NbCr₃Al₂C₂ (P3m1)
functional: r2SCAN
unit-cell volume (Z = 1): 94.75 Å³

PbLa₂Sb₂Te₃ (P4/nmm)
functional: r2SCAN+rVV10
unit-cell volume: 506.2 Å³
number of formula units Z: 2

Li4PtPdF12 (R-3m)
functional: PBE
cell volume V (hexagonal axes): 772.1 Å³
number of atoms in the cell: 54

SrCaHf₂O₆ (Pmm2)
functional: PBEsol
unit cell volume: 136.8 Å³
number of formula units Z: 1

ScInGa₂N₄ (P2/m)
functional: SevenNet-0 (machine-learned potential)
volume of the conventional unit cell: 89.31 Å³
number of formula units Z: 1

TaNbRu₂ (P4/mmm)
functional: r2SCAN
unit cell volume: 63.11 Å³
number of formula units Z: 1
volume per atom: 15.78 Å³

ordered AlAs₀.₅Sb₀.₅ (R3m)
functional: PBEsol
unit cell volume (hexagonal axes, 24 atoms): 625.2 Å³

Y₆Al₂C (Fm-3m)
functional: optB88-vdW
unit cell volume: 900.4 Å³
number of formula units Z: 4